YBiSe₃ (yttrium bismuth selenide) (No. 62) was studied in HSE06+D3, where its unit cell volume (Z = 4) equals 550.8 Å³. LaLu5ScAlO12 (Cm) was studied in r²SCAN, where its unit cell volume (Z = 2) equals 530.0 Å³. the Mg-Sc-In-Ga compound MgScInGa (No. 47) was studied in HSE12s, where its unit cell volume (Z = 1) equals 80.47 Å³. Within GGA-PBEsol, NiVP₂ (nickel vanadium phosphide) (No. 194) is found to have a unit cell volume (8 atoms) of 100.4 Å³ and a volume per atom of 12.55 Å³. fluorite-type Al2Cu (Fm-3m) was studied in r²SCAN, where its unit cell volume (Z = 4) equals 189.4 Å³. Within AM05, HfTiN₂ (hafnium titanium nitride) (No. 141) is found to have a unit cell volume of 167.2 Å³ and a number of formula units Z of 4. Within GGA-PBEsol, InB4Sb5 (Imm2) is found to have a unit cell volume (Z = 2) of 405.7 Å³. Within r2SCAN+rVV10, Li₃IBr₂ (No. 9) is found to have a unit cell volume (24 atoms) of 643.7 Å³. Within r²SCAN, Lu2Ni14Si3 (R-3m) is found to have a unit cell volume (hexagonal axes, 57 atoms) of 680.6 Å³. YCuSnS₃ (yttrium copper tin sulfide) (No. 40) was studied in GGA-PBEsol, where its unit cell volume equals 495.9 Å³ and its number of formula units Z equals 4. MgHgBr₄ (magnesium mercury bromide) (No. 115) was studied in PBE+D3, where its unit cell volume equals 197.1 Å³ and its number of formula units Z equals 1. Within GGA-PBEsol, TaAgS₂ (tantalum silver sulfide) (No. 194) is found to have a unit cell volume of 145.9 Å³ and a number of formula units Z of 2. Within OFR2, the Nb-V-Mo compound NbVMo₂ (No. 123) is found to have a unit cell volume (Z = 1) of 61.30 Å³. Within r2SCAN+D3(BJ), BiSbSeTe2 (R3m) is found to have a unit cell volume (hexagonal axes) of 477.5 Å³ and a number of atoms in the cell of 15. TiGe (titanium germanide) (No. 71) was studied in r²SCAN, where its unit cell volume (16 atoms) equals 265.8 Å³. Within HSE06+D3(BJ), AlInGa₂O₆ (aluminum indium gallium oxide) (No. 8) is found to have a unit cell volume of 215.9 Å³ and a number of atoms in the cell of 20.